We ran r²SCAN + spin-orbit coupling on C18H14N2 (Pc) and found that its valence-band spin-splitting energy is 0.00 meV and its CB spin splitting is 0.00 meV. When Cs3SiF7 (P4/mbm, #127) is calculated with r²SCAN + spin-orbit coupling, the valence-band spin-splitting energy is 0.00 meV, the valence-band spin-splitting coefficient α is 0.00 eV Å, the CB spin splitting is 0.00 meV and the CB spin-splitting coefficient α is 0.00 eV Å. We ran r²SCAN + spin-orbit coupling on strontium lanthanum aluminate (I4mm, #107) and found that its valence-band spin-splitting energy is 49 meV and its CB spin splitting is 0.00 meV. We ran r²SCAN + spin-orbit coupling on InZn2AsO6 (C2/c, #15) and found that its valence-band spin-splitting energy is 0.00 meV, its valence-band spin-splitting coefficient α is 0.00 eV Å, its CB spin splitting is 0.00 meV and its CB spin-splitting coefficient α is 0.00 eV Å.